DFT results

## HfTeS2 [P2_1/m], atomically thin sheet, number of layers: 1
PBE+D3(BJ) results
cleavage energy: 0.51 J m⁻²

## Sn2Ge2SeTe3 [Pm], atomically thin sheet, number of layers: 1
rev-vdW-DF2 results
remark: doubtful
cleavage energy: 0.45 J m⁻²

## NbWS4 [Cm], sheet, 1 layer
PBE+D3(BJ) results
cleavage energy: 0.59 J m⁻²

## MoPBr [P6_3mc], atomically thin sheet, number of layers: 1
LDA results
cleavage energy: 0.74 J m⁻²

## delta-GaSe [P63mc], sheet, 3 layers
PET-OMat-S+D3(BJ) (machine-learned potential) results
cleavage energy: 0.30 J m⁻²

## TaHfSe4 [P2/m], atomically thin sheet, number of layers: 1
PBE+D3(BJ) results
cleavage energy: 0.53 J m⁻²

## CdI2-type HfS2, atomically thin sheet, 5L
PBE+D3(BJ) results
cleavage energy: 0.43 J m⁻²

## matlockite-type CaHBr, atomically thin sheet, 2L
PBE+D3(BJ) results
cleavage energy: 0.33 J m⁻²

## InSe [R3m], atomically thin sheet, 2L
PBE+D3(BJ) results
cleavage energy: 0.32 J m⁻²

## SnTaS4 [P2/m], atomically thin sheet, 2L
LDA results
cleavage energy: 0.22 J m⁻²

## orthorhombic GeSe, atomically thin sheet, 4L
rev-vdW-DF2 results
cleavage energy: 0.50 J m⁻²

## In2Bi2As3Br3 [Cm], atomically thin sheet, 3L
PBE+D3(BJ) results
cleavage energy: 0.51 J m⁻²

## MoTaS2Te2 [Cm], atomically thin sheet, number of layers: 1
PBE+D3(BJ) results
cleavage energy: 0.57 J m⁻²

## CdCl2 [R-3m], atomically thin sheet, 2L
PBE+D3(BJ) results
cleavage energy: 0.20 J m⁻²

## W2ReS6 [Cm], sheet, 1 layer
optB88-vdW results
cleavage energy: 0.52 J m⁻²

## ZrTiSnSe6 [Cm], sheet, 2 layers
PBE+D3(BJ) results
cleavage energy: 0.44 J m⁻²

## In2SeS [R3m], atomically thin sheet, 2L
r²SCAN+D4 results
cleavage energy: 0.21 J m⁻²

## Ga2TeSe [P3m1], atomically thin sheet, 2L
PBE+D3(BJ) results
cleavage energy: 0.32 J m⁻²

## PtS2 [P-3m1], atomically thin sheet, 5L
PBE+D3(BJ) results
cleavage energy: 0.62 J m⁻²

## orthorhombic SnSe [Pnma], atomically thin sheet, number of layers: 1
rev-vdW-DF2 results
cleavage energy: 0.49 J m⁻²

## W3S4Se2 [Cm], atomically thin sheet, number of layers: 1
optB88-vdW results
cleavage energy: 0.46 J m⁻²

## SnPbO2 [P4/nmm], atomically thin sheet, 4L
PBE+D3(BJ) results
cleavage energy: 0.42 J m⁻²

## alpha-TiNBr [Pmmn], atomically thin sheet, number of layers: 1
vdW-DF-C09 results
cleavage energy: 0.36 J m⁻²

## vulcanite (CuTe) [Pmmn], atomically thin sheet, 3L
PBE+D3(BJ) results
cleavage energy: 0.70 J m⁻²